When Nd6Pd13Zn4 (Im-3m) is calculated with r2SCAN, the C11 is 157 GPa, the C12 is 91.8 GPa and the C44 is 53.8 GPa.
We ran r²SCAN+rVV10 on a-Al0.93Si0.07O1.535 (remark: a learned potential made the glass) and found that its density ρ is 3.18 g cm⁻³.
When Au3W (Pmmm) (fixed WPt3 cell) is calculated with r2SCAN, the lowest zone-centre optic mode frequency (negative when imaginary) is 62.78 cm⁻¹.
We ran HSE06 on ULa2NaSe6 (R3) and found that its computed direct gap E_g^dir is 2.34 eV.
We ran r²SCAN+rVV10 and r²SCAN on Ag2GeTe3 (Cmc2_1) and found that its electron Fröhlich parameter α_e is 0.068, its electron-polaron binding energy E_b is 1.2 meV, its m*_pol (electron) is 0.065 mₑ, its hole Fröhlich parameter α_h is 0.153 and its E_bind of the hole polaron is 2.8 meV.
When half-Heusler BiPdSc (T/K = 300) is calculated with r2SCAN, the cubic anharmonicity of the forces at classical thermal amplitudes as a percentage of the harmonic term is 18, the % of heat-carrying phonon scattering from 4ph processes is 6 and the percentage contribution of tunneling to thermal conductivity is 1.
When Th2MgN3 (Immm) is calculated with r2SCAN, the elastic shear modulus is 98 GPa and the E is 246 GPa.
We ran r²SCAN+rVV10 on Sr4Sb2S (Cmce) and found that its elastic shear modulus is 19.3 GPa, its E is 48.9 GPa, its Poisson's ratio ν is 0.27, its density ρ is 4.08 g cm⁻³, its bulk modulus B is 34.8 GPa and its universal anisotropy index (5G_V/G_R + K_V/K_R − 6) is 0.60.